Calculated properties

We ran r2SCAN+rVV10 on RuSe2 in Pa-3 and found that its cell volume (Z = 4) is 211.5 Å³.

When MgCdZn2Te4 in R3m, no. 160 is calculated with r2SCAN+D3(BJ)-ATM, the unit cell volume (hexagonal axes) is 745.0 Å³ and the number of formula units Z is 3.

We ran DFT-r2SCAN on Nb2TaCN2 in I4mm, no. 107 and found that its unit-cell volume is 131.7 Å³ and its number of formula units Z is 2.

When Ti2Nb3Ru5 in P4/mmm, no. 123 is calculated with PET-MAD-S 1.6 (machine-learned potential), the unit cell volume (10 atoms) is 154.5 Å³.

When hafnium disulfide in Pa-3, no. 205 is calculated with r2SCAN+rVV10, the cell volume is 245.4 Å³ and the number of atoms in the cell is 12.

When KRhF6 in R-3m is calculated with SevenNet-l3i5 (machine-learned potential), the cell volume V (hexagonal axes, 24 atoms) is 378.0 Å³.

We ran DFT-PBE on Tb3Mn4Ge2Si2 in Immm, no. 71 and found that its volume of the conventional unit cell is 405.2 Å³, its number of atoms in the cell is 22 and its volume per atom is 18.42 Å³.

We ran DFT-r2SCAN on BaNi3O6 in P-31m and found that its unit-cell volume is 128.3 Å³ and its number of formula units Z is 1.

We ran MACE-MPA-0 (machine-learned potential) on SrMg6Al2 in P4/mmm and found that its conventional cell volume (Z = 1) is 218.5 Å³.

When CdGa4Sb4Se in R3m, no. 160 is calculated with PET-OMAD-S (machine-learned potential), the volume of the unit cell (hexagonal axes, Z = 3) is 854.0 Å³ and the volume per atom is 28.47 Å³.

When Na7TaMo4Tc3O24 in P1, no. 1 is calculated with r2SCAN+U, the unit cell volume (39 atoms) is 448.1 Å³.

We ran SCAN+rVV10 on cubic double perovskite Cs2InBiCl6 and found that its unit-cell volume (Z = 4) is 1399 Å³.

When SrPdZn4 in F-43m, no. 216 is calculated with DFT-r2SCAN, the cell volume V is 409.9 Å³ and the number of formula units Z is 4.

When OsSe2 in Pa-3 is calculated with PET-OMAD-S (machine-learned potential), the volume of the unit cell (12 atoms) is 209.0 Å³ and the volume per atom is 17.42 Å³.

When Ta2Ti3Ir in R-3m, no. 166 is calculated with SevenNet-0 (machine-learned potential), the volume of the conventional unit cell (hexagonal axes, 18 atoms) is 308.4 Å³ and the volume per atom is 17.14 Å³.

When Ca3GaAl2Sb in Imm2, no. 44 is calculated with SevenNet-l3i5 (machine-learned potential), the unit cell volume (14 atoms) is 378.9 Å³.

When L10 PtHg is calculated with SCAN, the unit cell volume (Z = 1) is 34.52 Å³.

When Ra2ScPaO6 in Fm-3m is calculated with DFT-PBE, the unit cell volume (Z = 4) is 655.2 Å³ and the volume per atom is 16.38 Å³.

We ran r2SCAN+rVV10 on LuAsOBr in P-3m1, no. 164 and found that its volume of the conventional unit cell (8 atoms) is 171.8 Å³ and its volume per atom is 21.48 Å³.

When NbCrTe5 in P21/m is calculated with PET-OMat-S (machine-learned potential), the unit cell volume is 395.5 Å³ and the number of formula units Z is 2.

We ran DFT-PBE on AgCuAl2O4 in P-6m2 and found that its volume of the unit cell (Z = 1) is 87.16 Å³ and its volume per atom is 10.89 Å³.

When Ti2S3Te in Pmn21 is calculated with rev-vdW-DF2, the volume of the unit cell is 264.3 Å³ and the number of atoms in the cell is 12.

We ran EAM (force field) on Ag4Cu3Ni2 in C2/m and found that its volume of the conventional unit cell is 261.0 Å³ and its number of formula units Z is 2.

We ran DFT-r2SCAN on Y4CoBi in C2/c, no. 15 and found that its unit cell volume (Z = 4) is 671.0 Å³.